NbRuTe in R-3m was studied in r²SCAN+rVV10, where its L* value equals 73, its CIE a* equals -1, its CIE b* equals -3 and its C* equals 3.
Within r2SCAN, Rh2Si2Sr in Fddd is found to have a L* value of 69, a CIE a* of -1, a CIE b* of 1 and a C* of 2.
CoFe3Hf2 in R-3m was studied in r2SCAN, where its L* value equals 82, its CIE a* equals -1, its CIE b* equals 4 and its C* equals 4.
Hf4ZnSnN2 in P-6m2 was studied in r2SCAN, where its L* value equals 77, its CIE a* equals 2, its CIE b* equals 1 and its C* equals 2.
Within r2SCAN, La2Rh3Sb4Sc in P-4m2 is found to have a L* value of 72, a CIE a* of -2, a CIE b* of 2 and a C* of 3.
Within r2SCAN, SrAl in Cmcm is found to have a L* value of 73, a CIE a* of 2, a CIE b* of 4 and a C* of 4.
Al5Ba3SnSr2 in P-6m2 was studied in r2SCAN, where its L* value equals 77, its CIE a* equals 2, its CIE b* equals 6 and its C* equals 6.
ScIr2Ga2 in P4/mbm was studied in r2SCAN, where its L* value equals 74, its CIE a* equals 3, its CIE b* equals -1 and its C* equals 3.
NiPd2Sn4 in C2/m was studied in r2SCAN, where its L* value equals 83, its CIE a* equals -1, its CIE b* equals 1 and its C* equals 1.
Within r2SCAN, GeLaMg2Sn in I4mm is found to have a L* value of 77, a CIE a* of 2, a CIE b* of 2 and a C* of 3.
Within r2SCAN, Pd6SnTe in P4/mmm is found to have a L* value of 83, a CIE a* of 1, a CIE b* of 1 and a C* of 1.
Within r2SCAN, ScMg2Pd5 in I4/mmm is found to have a L* value of 80, a CIE a* of -3, a CIE b* of -5 and a C* of 5.
As2La4SSb in Imma was studied in r²SCAN+rVV10, where its L* value equals 63, its CIE a* equals 1, its CIE b* equals -1 and its C* equals 1.
Within r2SCAN, Au2CaHf in P4/mmm is found to have a L* value of 73, a CIE a* of 0.00, a CIE b* of 7 and a C* of 7.
BaPtSi in P213 was studied in r2SCAN, where its L* value equals 73, its CIE a* equals -1, its CIE b* equals -2 and its C* equals 2.
Within r2SCAN, Al3IrZr2 in P63/mmc is found to have a L* value of 76, a CIE a* of 2, a CIE b* of 5 and a C* of 5.
Ca2PaRh2 in C2/c was studied in r2SCAN, where its L* value equals 73, its CIE a* equals 6, its CIE b* equals -1 and its C* equals 6.
CEu2GeIr2 in Immm was studied in r2SCAN, where its L* value equals 70, its CIE a* equals 3, its CIE b* equals 10 and its C* equals 10.
Within r2SCAN, GePt2Si in P21/m is found to have a L* value of 73, a CIE a* of 1, a CIE b* of -5 and a C* of 5.
CaIr4Ge2 in P42/mnm was studied in r2SCAN, where its L* value equals 78, its CIE a* equals 0.00, its CIE b* equals -2 and its C* equals 2.
Within r2SCAN, CoFe in Fd-3m is found to have a L* value of 81, a CIE a* of 1, a CIE b* of 5 and a C* of 5.
GeLaOZn in P4/nmm was studied in r2SCAN, where its L* value equals 62, its CIE a* equals -3, its CIE b* equals -18 and its C* equals 19.
GaLaZn11 in C2/m was studied in r2SCAN, where its L* value equals 89, its CIE a* equals -1, its CIE b* equals 1 and its C* equals 2.
Within r2SCAN, CaCu2Sb2 in I4/mmm is found to have a L* value of 73, a CIE a* of -2, a CIE b* of -6 and a C* of 6.
Within r2SCAN, CaAuIn5 in P4/mmm is found to have a L* value of 88, a CIE a* of -1, a CIE b* of 4 and a C* of 4.
Cu5Sc6Zn in Cmmm was studied in r2SCAN, where its L* value equals 67, its CIE a* equals 6, its CIE b* equals 5 and its C* equals 8.
Al3Au4GeSr2 in P-4m2 was studied in r2SCAN, where its L* value equals 87, its CIE a* equals -1, its CIE b* equals 6 and its C* equals 6.
BaGeRu in P4/nmm was studied in r²SCAN+rVV10, where its L* value equals 70, its CIE a* equals -3, its CIE b* equals 2 and its C* equals 4.
Th6TcPb2 in P-62m was studied in r2SCAN, where its L* value equals 83, its CIE a* equals 1, its CIE b* equals 3 and its C* equals 3.
Au2Ba3Sb4Zn2 in P-3m1 was studied in r²SCAN+rVV10, where its L* value equals 73, its CIE a* equals 4, its CIE b* equals 5 and its C* equals 6.
Cu3GaTi in Cmcm was studied in r2SCAN, where its L* value equals 73, its CIE a* equals 2, its CIE b* equals 4 and its C* equals 5.
Bi2La3Te in Immm was studied in r²SCAN+rVV10, where its L* value equals 66, its CIE a* equals 0.00, its CIE b* equals -1 and its C* equals 1.